DFT-r2SCAN gives tetragonal AlCuAu2 in P4/mmm a CIELAB lightness L* of 80, an a* of 4, a CIELAB b* of 1 and a CIELAB chroma C* of 4.
r2SCAN+rVV10 gives triclinic (C12H14N2)Br2 in P-1 an enthalpy of formation of -0.09 eV/atom.
r2SCAN+U gives tetragonal Cu3SrBa2O6 in P4/mmm a Ba 5p PDOS per atom integrated over occupied states of 5.9, a centroid of the occupied Ba 5p PDOS (EF = 0) of -10.97 eV, a Cu 3d PDOS per atom integrated over occupied states of 9.3, a centroid of the occupied Cu 3d PDOS (EF = 0) of -3.40 eV, an O 2p PDOS per atom integrated over occupied states of 5.2 and a centroid of the occupied O 2p PDOS (EF = 0) of -2.15 eV.
r2SCAN+rVV10 gives tetragonal ZrGeSb in P4/nmm an enthalpy of formation of -0.68 eV/atom.
DFT-r2SCAN predicts that tetragonal In4ZrMg3 in I4/mmm has a Zr 4d PDOS per atom integrated over occupied states of 3.4, a centroid of the occupied Zr 4d PDOS (EF = 0) of -1.80 eV, an In 5s PDOS per atom integrated over occupied states of 1.3, a centroid of the occupied In 5s PDOS (EF = 0) of -5.84 eV, an In 5p PDOS per atom integrated over occupied states of 2.7 and a centroid of the occupied In 5p PDOS (EF = 0) of -3.07 eV.
DFT-r2SCAN predicts that monoclinic DySCl in P21/c has a Dy 5d PDOS per atom integrated over occupied states of 1.7, a S 3p PDOS per atom integrated over occupied states of 4.7, a DOS-weighted average of E − E_VBM over occupied S 3p states of -1.60 eV, a Cl 3p PDOS per atom integrated over occupied states of 5.4 and a DOS-weighted average of E − E_VBM over occupied Cl 3p states of -3.16 eV.
OFR2 gives Ir2GaB2 in I4/mmm an atomic volume of 11.4 Å³/atom.
DFT-PBEsol gives rhombohedral Ba4N2HBr in R-3m (+0.75% isotropic strain within the (0001) plane) (remark: without LO-TO splitting) an ω_max(Γ) of 708 1/cm.
DFT-r2SCAN gives orthorhombic Pd2Co in Pnma a mean net atomic charge of Co from Bader analysis of 0.52 e and a mean net atomic charge of Pd from Bader analysis of -0.26 e.
the learned potential PET-MAD, at its own relaxed structure and not DFT's gives orthorhombic RuSi3As3 in Pbca a MLIP-relaxed volume of 18.90 Å³/atom, a MLIP formation energy (MLIP-relaxed structures) of -0.166 eV/atom and a MLIP energy above competing phases (MLIP-relaxed structures) of 123 meV atom⁻¹.
HSE06 with spin–orbit coupling predicts that rhombohedral RhAgS2 in R-3m has an undoped thermopower at 900 K with ∇T along a of -694 uV/K and an intrinsic Seebeck coefficient along the c axis at 900 K of -631 uV/K.
DFT-r2SCAN predicts that cubic GaCr3C (111) in Pm-3m (half a plane of C termination above Cr3Ga) has a WF of 4.92 eV.
r2SCAN with spin–orbit coupling predicts that trigonal TaAgTeO6 in P-31c (remark: The undoped crystal's own electrons and holes change the coefficient by 10 μV/K or more up to 10¹⁹ per cm³ at 900 K, and the second set's often at heavier doping and lower temperature too. Those values, of which some even have their sign reversed, hang on the gap, and on giving electrons and holes the same relaxation time. r2SCAN usually makes a gap too narrow. HSE06 gives these bands a gap of 2.26 eV) has an intrinsic σ/τ along the a axis at 600 K of 0.00070 ×10¹⁸ per Ω m s, an intrinsic σ/τ along the a axis at 900 K of 0.040 ×10¹⁸ per Ω m s, an undoped electrical conductivity over relaxation time along the c axis at 600 K of 0.00013 ×10¹⁸ per Ω m s and an undoped electrical conductivity over relaxation time along the c axis at 900 K of 0.0056 ×10¹⁸ per Ω m s.
DFT-PBEsol predicts that hexagonal AlAgCo2 in P-6m2 has a lattice parameter a of 2.671 Å and a lattice parameter c of 8.212 Å.
AMSET (on r2SCAN's bands) predicts that Na2PtS2 in Cmc21 has an electron mobility in the cell of 15.8 cm²/(V s) and a hole mobility μp in the solar cell of 3.6 cm²/(V s).
HSE06 with spin–orbit coupling predicts that monoclinic MgCu2SiTe3S in Cm has an intrinsic thermopower along the most conductive direction at 900 K of -87 uV/K, a thermoelectric power of the undoped crystal along its second-best conducting axis at 900 K of -195 uV/K and a thermopower S at 900 K (undoped, direction of third-highest electrical conductivity) of -354 uV/K.
DFT-r2SCAN predicts that CaYSi4 in I-4m2 has a Ca 3d projected DOS at the Fermi level (states/eV per Ca atom) of 0.27, an Y 4d projected DOS at the Fermi level (states/eV per Y atom) of 0.47 and a Si 3p projected DOS at the Fermi level (states/eV per Si atom) of 0.18.
DFT-r2SCAN predicts that monoclinic Sn3AgSr3 in C2/m has a shear elastic modulus of 26.9 GPa, a Young's modulus E of 65.6 GPa, a Poisson's ratio of 0.22, a ρ of 5.44 g cm⁻³, a bulk modulus of 39.0 GPa and a universal anisotropy index (5G_V/GR + KV/KR − 6) of 0.10.
DFT-HSE06 gives cubic PbFeMn2 in F-43m (remark: not the ground state) a calculated bandgap energy of 0.00 eV.
an optimally tuned hybrid with spin-orbit coupling gives double perovskite strontium aluminum tantalate a calculated bandgap energy of 6.04 eV.
r2SCAN+rVV10 predicts that triclinic CaICl2 in P-1 has a hull distance of 85 meV atom⁻¹, a cohesive energy of the solid of 3.59 eV/atom, a ρ of 2.88 g cm⁻³ and a ΔEf with SOC of -2.021 eV/atom.
DFT-r2SCAN predicts that tetragonal PdNiLaSi2 (103) in I-4m2 (Pd termination above Si) has a WF of 3.67 eV.
DFT-r2SCAN gives the S–F complex (S(C)–F(i)) in 4H-carborundum a binding energy of the complex (> 0 is attractive) for S(C)[2+] + F(i)[1+] ⇌ (S(C)–F(i))[3+] of -0.52 eV, a binding energy of the complex (> 0 is attractive) for S(C)[2+] + F(i)[1−] ⇌ (S(C)–F(i))[1+] of 1.22 eV, a binding energy of the complex (> 0 is attractive) for S(C)[1+] + F(i)[1−] ⇌ (S(C)–F(i))[0] of 0.91 eV and a binding energy of the complex (> 0 is attractive) for S(C)[0] + F(i)[1−] ⇌ (S(C)–F(i))[1−] of 0.57 eV.
r2SCAN+rVV10 gives V (100) deposited on ZrSe3 (001) a minimum atom–atom distance between film and substrate of 2.35 Å and an interface dipole of -1.03 eV.